DFT results

Calculations on HfZrNiIr (F-43m, No. 216) with DFT-r2SCAN yield a DOS at the Fermi level of 0.79 per eV per atom.

With DFT-r2SCAN, we obtain for Pd3PtAu6 (P21/m, No. 11) a number of 4d electrons per palladium atom in filled states of 9.4, an occupied Pd 4d band center relative to the Fermi level of -2.07 eV, a number of 5d electrons per platinum atom in filled states of 9.1, an occupied Pt 5d band center relative to the Fermi level of -2.50 eV, a number of 5d electrons per gold atom in filled states of 9.7 and an occupied Au 5d band center relative to the Fermi level of -4.08 eV.

With DFT-r2SCAN, we obtain for YbSnCl4 (P2/m, No. 10) a computed lowest direct bandgap of 0.21 eV.

Calculations on N substituting for O (site 2 of 3) in CaMg3O4 (Pmmm) (1 in 16) with HSEsol yield a computed maximum bandgap in the neighbourhood of the Fermi energy of 2.809 eV, a computed energy gap between occupied and unoccupied states of 2.268 eV, a net spin magnetic moment per cell of 1 μB and a largest on-site spin moment of 0.701 μB.

With DFT-r2SCAN, we obtain for Zr2Nb2C3 (C2/m, No. 12) a lowest principal value of ρ_e-ph at 300 K from r2SCAN with any correction for spin-orbit interaction of 13.61 μΩ cm.

With DFT-r2SCAN, we obtain for SrGaZr2N4 (Cmcm, No. 63) an avg. Bader vol. (Sr) of 16.0 Å³, an avg. Bader vol. (Ga) of 8.7 Å³, an avg. Bader vol. (Zr) of 11.7 Å³ and an avg. Bader vol. (N) of 14.5 Å³.

With r²SCAN+rVV10 shifted to the HSE06 gap, we obtain for Sr2P7I (P213, No. 198) a long-wavelength index of refraction of 2.72, an optical permittivity ε_opt of 7.42, a refractive index n (λ = 589 nm) of 2.98, an Abbe number V_d of 7.4, a threshold energy for direct absorption of 1 per micrometer of 2.85 eV and a computed absorption edge offset above E_g of 0.06 eV.

Calculations on Ba2AgSn (P21/m) with DFT-r2SCAN yield a number of 5p electrons per tin atom in filled states of 4.1 and an occupied Sn 5p band center relative to the Fermi level of -1.29 eV.

Calculations on BaMgP2O7 (P21/c, No. 14) (at 300 K) with DFT-r2SCAN yield a lattice thermal conductivity at a crystallite size of 100 nm of 1.2 W m-1 K-1 and a C_V per unit volume of 2.02 MJ/(m³ K).

Calculations on CrB-type ZrCo with DFT-r2SCAN yield a Néel temperature T_N of 302 K and a T_MF of 426 K.

Calculations on HgCd2ZnSb4 (P21, No. 4) (temperature: 600, bands: hse06, carriers: holes, doping: 19) with perturbation theory (r²SCAN) yield a high-frequency dielectric constant used as input to AMSET of 25.1.

Calculations on melt-quenched amorphous SiO2–B2O3–Al2O3 (66.7 mol% SiO2, 30 mol% B2O3, 3.3 mol% Al2O3) with r²SCAN+rVV10 (remark: a learned potential made the glass; the cells have voids) yield a harmonic c_V at 100 K of 0.293 J g⁻¹ K⁻¹, a harmonic c_V at 150 K of 0.445 J g⁻¹ K⁻¹, a harmonic c_V at 200 K of 0.577 J g⁻¹ K⁻¹, a harmonic c_V at 250 K of 0.691 J g⁻¹ K⁻¹, a harmonic c_V at 300 K of 0.791 J g⁻¹ K⁻¹ and a harmonic c_V at 400 K of 0.948 J g⁻¹ K⁻¹.